DFT results

r2SCAN shifted to the HSE06 gap gives Rb2Li14Sn3O14 (Immm) a static refractive index n(0) of 1.73, an optical permittivity ε_opt of 2.98, a real part of the complex refractive index at 589 nm of 1.75, a birefringence Δn at long wavelengths of 0.009, a birefringence at 589 nm of 0.010 and an Abbe's number of 45.
r2SCAN+rVV10 shifted to the HSE06 gap predicts that orthorhombic CaAgTaS4 (Cmcm, orthorhombic) has a static refractive index n(0) of 2.38, an optical permittivity ε_opt of 5.65, a real part of the complex refractive index at 589 nm of 2.55, a birefringence Δn at long wavelengths of 0.179, a birefringence at 589 nm of 0.225 and an Abbe's number of 9.7.
r2SCAN shifted to the HSE06 gap gives Mn2GeSe4 (Pnma) a static refractive index n(0) of 2.75, an optical permittivity ε_opt of 7.56, a real part of the complex refractive index at 589 nm of 3.18, a birefringence Δn at long wavelengths of 0.201, a birefringence at 589 nm of 0.410 and a direct-transition absorption onset at α = 1 × 10⁴ cm⁻¹ of 1.88 eV.
r2SCAN+rVV10 shifted to the HSE06 gap gives monoclinic CdIn2I2Cl2 (C2/m, monoclinic) a static refractive index n(0) of 2.32, an optical permittivity ε_opt of 5.38, a real part of the complex refractive index at 589 nm of 2.49, a birefringence Δn at long wavelengths of 0.119, a birefringence at 589 nm of 0.157 and an Abbe's number of 8.9.